Computed values

## Mn2Fe4Ni [R-3m]
GGA-PBEsol results
unit cell volume (hexagonal axes): 211.4 Å³
number of formula units Z: 3

## ZnGa2SiN4 [I-4]
HSEsol results
unit cell volume: 169.0 Å³
number of atoms in the cell: 16